lithium hexatitanate [No. 12], Ti_i by hybrid DFT (HSE06) (remark: further charges may be stable) => (3+/2+) CTL above the VBM 3.67 eV, (3+/2+) CTL below the CBM 0.96 eV, (2+/+) CTL above the VBM 4.08 eV, (2+/+) CTL below the CBM 0.55 eV